Q: What does r2SCAN+rVV10 give for Ba2MgSbAs [Cmc21]?
A: The mean Bader charge (Ba) is 1.29 e, the mean Bader charge (Mg) is 1.51 e, the mean Bader charge (Sb) is -2.06 e and the mean Bader charge (As) is -2.02 e.

Task: estimate the r2SCAN result for tetragonal ThSc4Mg3 intermetallic [P4/mmm, #123].
Answer: mean Bader charge (Th) -1.15 e, mean Bader charge (Sc) 0.91 e and mean Bader charge (Mg) -0.82 e

Q: What does r2SCAN+rVV10 give for orthorhombic PdRb2BrCl3 [Amm2, #38]?
A: The mean Bader charge (Rb) is 0.86 e, the mean Bader charge (Pd) is 0.59 e, the mean Bader charge (Br) is -0.51 e and the mean Bader charge (Cl) is -0.60 e.

Task: estimate the r2SCAN result for orthorhombic NiSbF [Pmn21, #31].
Answer: mean Bader charge (Ni) 0.70 e, mean Bader charge (Sb) 0.07 e and mean Bader charge (F) -0.77 e

Task: estimate the r2SCAN result for monoclinic thallium copper scandium sulfide TlCuScS3 [P21/m, #11].
Answer: mean Bader charge (Tl) 0.69 e, mean Bader charge (Cu) 0.58 e, mean Bader charge (Sc) 1.85 e and mean Bader charge (S) -1.04 e

Q: What does r2SCAN give for orthorhombic titanium cobalt germanide TiCoGe2 [Pbam, #55]?
A: The mean Bader charge (Ti) is 1.33 e, the mean Bader charge (Co) is -0.32 e and the mean Bader charge (Ge) is -0.50 e.

Q: What does r2SCAN give for cubic Tm6Mn23 intermetallic [Fm-3m, #225]?
A: The mean Bader charge (Tm) is 1.25 e and the mean Bader charge (Mn) is -0.33 e.

Q: What does r2SCAN give for orthorhombic LaS2?
A: The mean Bader charge (La) is 1.92 e and the mean Bader charge (S) is -0.96 e.